Simulation summary

formula, symmetry, case, method, remark, result
In4GaN4Sb, R3m, -, mTASK, doubtful, density of states within about 0.2 eV of the Fermi energy 0.084 states/eV per atom
Pnma SrH2(001)/C2/c Nb2O5(001) stack, -, -, r2SCAN+rVV10 with HSE06 band edges, -, barrier height for holes going from SrH2 to Nb2O5 2.13 eV; barrier height for electrons going from Nb2O5 to SrH2 2.23 eV
P4_2/mnm SnO2(100)/P4/mbm KAlF4(001), -, -, r2SCAN+rVV10, -, work of separation W_sep 0.168 J m-2; shortest interatomic distance across the interface 2.94 Å; interface dipole 0.0584 eV
AgIn5, P4/mmm, -, r2SCAN, -, Ag 4d contribution to N(E_F) in states per eV per Ag atom 0.051; In 5s contribution to N(E_F) in states per eV per In atom 0.15; In 5p contribution to N(E_F) in states per eV per In atom 0.34
Rb3Dy2YS6, C2/m, -, r2SCAN+rVV10, -, formation energy per atom -2.18 eV/atom
Pt4Sn, I4/m, -, r2SCAN, -, computed E_gap with SO coupling 0.00 eV
SrPbSO6, P312, at the lattice parameters of CaPbSO6, PBEsol, -, lowest zone-center optical phonon frequency (negative if imaginary) -48.97 cm⁻¹; ε_∞ (isotropic average) 4.343; zero-frequency electronic refractive index (directional average) 2.084; birefringence (n_e − n_o) -0.396
F-43m ZnTe(110)/P-4m2 CdZnTe2(112) [zincblende (110)] stack, -, -, r2SCAN+rVV10 with HSE06 band edges, -, barrier height for holes going from ZnTe to CdZnTe2 0.00481 eV; barrier height for electrons going from CdZnTe2 to ZnTe 0.509 eV
MgSiP2, Pna21, holes, HSE06 + spin-orbit coupling, -, thermopower S with 1e+18 carriers/cm³ at 900 K 680 μV/K; thermopower S with 1e+19 carriers/cm³ at 900 K 483 μV/K; thermopower S with 1e+20 carriers/cm³ at 900 K 297 μV/K; thermopower S with 1e+21 carriers/cm³ at 900 K 156 μV/K
Ba2Bi, P4/nmm, -, HSE06, -, "computed smallest direct band-gap energy E_g,dir 0.65 eV; computed E_gap with SO coupling 0.31 eV"
zinc blende ZnS, -, "W_{i} diffusion, neutral charge state", RPA+ on r2SCAN's orbitals, "The program warned of excitonic_instability at the lowest form or on the highest hop, so an electronic state may not be the lowest; At the highest saddle the closed shell isn't the lowest electronic state; If the spin changes on the way, to 4 unpaired electrons, the barrier in r2SCAN could be as low as 0.61 eV; If the spin changes on the way, to 4 unpaired electrons, the barrier in HSE06 could be as low as 0.64 eV; If the spin changes on the way, to 2 unpaired electrons, the barrier in r2SCAN in the smaller cell could be as low as 0.98 eV; r2SCAN's gap at that k-point is only 0.42 eV in one structure, and the RPA is unsure at small gaps; this method missed its lab check", migration energy barrier for 3D percolation 1.51 eV
Mg2LaPd2, Fmmm, -, r2SCAN+SOC, -, atomic volume 21.5 Å^3/atom
In3Ga3S2Te4, Cm, "nanosheet, 2-layer", r2SCAN+D3(BJ), -, VBM depth below vacuum 5.52 eV
GaN/a-Sn0.9Al0.1O1.95 interface, -, -, dielectric-dependent PBE0, a learned potential made the glass, computed insulator band gap 3.250 eV
BaCaMn2O5, P4/mmm, -, r2SCAN+U, -, magnetic moment 0.00 Bohr magnetons per atom
CaSnS2, Fd-3m, -, PET-OMat-S+D3(BJ) (machine-learned potential), -, polycrystalline transverse sound velocity 2.906 km/s; Debye temperature (elastic) 335.1 K
Pm-3m Na3OCl(110)/I-42d CuGaS2(110) stack, -, -, r2SCAN+rVV10 with HSE06 band edges, -, barrier height for holes going from Na3OCl to CuGaS2 -0.00500 eV; barrier height for electrons going from CuGaS2 to Na3OCl 1.47 eV
Ba2CuSn3(010), Fmmm, -, r2SCAN, -, electron work function 1.19 eV
Y3RuPd2(100), P4/mmm, "terminated by 3 Y, with RuPd2 beneath", r2SCAN, -, electron work function 3.25 eV
CoPdF6, R-3, 300 K, r2SCAN+U, -, phonon frequency below which 50% of the heat is carried for a grain size of 100 nm 77 cm⁻¹; phonon frequency below which 90% of the heat is carried for a grain size of 100 nm 187 cm⁻¹
LiPd, P-6m2, -, r2SCAN, -, shear modulus 35.6 GPa; tensile modulus 94.0 GPa; negative ratio of transverse to axial strain 0.32; density 6.86 g cm⁻³; modulus of hydrostatic compression 85.1 GPa; universal elastic anisotropy index 1.0
Mg2Cd2TeSe3, C2, -, r2SCAN, -, density 4.55 g cm⁻³; decomposition energy ΔE_d (compound minus competing phases) 40 meV per atom; energy of cohesion 2.96 eV/atom
stannite Cu2ZnGeS4, I-42m, "Ge on the Zn site, at the allowed chemical potentials that minimize its formation energy", r2SCAN with HSE06 band edges, further charges may be stable, defect formation energy E^f for a mid-gap Fermi level 1.11 eV
Mn2Te2Se, R-3m, -, r2SCAN+rVV10, -, "free-carrier plasma frequency 3.36 eV; v_F,rms 6.19 ×10⁵ m/s; λ × ρ_0 28.5 ×10⁻¹⁶ Ω m²; ω_p,min 2.61 eV; ω_p,max 3.68 eV; ρ_0λ along the best axis 24.3 ×10⁻¹⁶ Ω m²"